When NbTiP2 (P-3m1) is calculated with MACE-MPA-0 (machine-learned potential), the elastic stiffness constant C44 is 167.8 GPa, the isotropic Poisson ratio (VRH) is 0.250, the longitudinal wave velocity of the polycrystalline aggregate is 7.691 km/s, the polycrystalline shear wave velocity is 4.443 km/s and the θ_D^el is 589.4 K.

We ran PET-OMat-S (machine-learned potential) on NbPt2Ni (I-4m2) and found that its elastic stiffness constant C44 is 117.7 GPa, its isotropic Poisson ratio (VRH) is 0.331, its longitudinal wave velocity of the polycrystalline aggregate is 4.807 km/s, its polycrystalline shear wave velocity is 2.414 km/s and its θ_D^el is 327.6 K.

When CaAu4As2 (R-3m) is calculated with PET-MAD-S 1.6 (machine-learned potential), the elastic stiffness constant C44 is 8.51 GPa, the isotropic Poisson ratio (VRH) is 0.426, the longitudinal wave velocity of the polycrystalline aggregate is 2.824 km/s, the polycrystalline shear wave velocity is 1.013 km/s and the θ_D^el is 126.1 K.

When ordered Cd0.6Mg0.4Se0.4Te0.6 (R3m) is calculated with MACE-MPA-0+D3(BJ) (machine-learned potential), the elastic stiffness constant C44 is 10.06 GPa, the isotropic Poisson ratio (VRH) is 0.370, the longitudinal wave velocity of the polycrystalline aggregate is 3.467 km/s, the polycrystalline shear wave velocity is 1.577 km/s and the θ_D^el is 167.1 K.

We ran PET-MAD-S 1.6 (machine-learned potential) on V2AuCu (P4mm) and found that its elastic stiffness constant C44 is 82.84 GPa and its isotropic Poisson ratio (VRH) is 0.335.

We ran GFN1-xTB (tight binding) on Ga4BP5 (I-4) and found that its elastic stiffness constant C44 is 54.75 GPa, its isotropic Poisson ratio (VRH) is 0.254, its hardness (Vickers, empirical estimate) is 6.712 GPa, its longitudinal wave velocity of the polycrystalline aggregate is 6.054 km/s, its polycrystalline shear wave velocity is 3.479 km/s and its θ_D^el is 423.1 K.

When Ag4SnSb (P4mm) is calculated with SevenNet-l3i5 (machine-learned potential), the elastic stiffness constant C44 is 4.16 GPa and the isotropic Poisson ratio (VRH) is 0.439.

We ran PET-OMAD-S (machine-learned potential) on Ni2ZrSi2 (I4/mmm) (under 7.5 GPa) and found that its elastic stiffness constant C44 is 103.8 GPa, its isotropic Poisson ratio (VRH) is 0.333, its longitudinal wave velocity of the polycrystalline aggregate is 6.635 km/s, its polycrystalline shear wave velocity is 3.320 km/s and its θ_D^el is 473.1 K.

When AlInMn (P4_2/mmc) is calculated with r²SCAN (remark: not the ground state; doubtful), the elastic stiffness constant C44 is 41.28 GPa, the isotropic Poisson ratio (VRH) is 0.230, the longitudinal wave velocity of the polycrystalline aggregate is 4.698 km/s, the polycrystalline shear wave velocity is 2.783 km/s and the θ_D^el is 340.0 K.

We ran GFN1-xTB (tight binding) on wurtzite GeC (P63mc) and found that its elastic stiffness constant C44 is 90.28 GPa, its isotropic Poisson ratio (VRH) is 0.222, its hardness (Vickers, empirical estimate) is 16.48 GPa, its longitudinal wave velocity of the polycrystalline aggregate is 7.350 km/s, its polycrystalline shear wave velocity is 4.394 km/s and its θ_D^el is 624.9 K.

When GaIn5As2Sb4 (P3m1) is calculated with GGA-PBEsol, the elastic stiffness constant C44 is 18.97 GPa, the isotropic Poisson ratio (VRH) is 0.293, the hardness (Vickers, empirical estimate) is 3.371 GPa, the longitudinal wave velocity of the polycrystalline aggregate is 3.683 km/s, the polycrystalline shear wave velocity is 1.994 km/s and the θ_D^el is 209.6 K.

When Pb3ZnSTe3 (R3m) is calculated with r²SCAN, the elastic stiffness constant C44 is 0.07 GPa.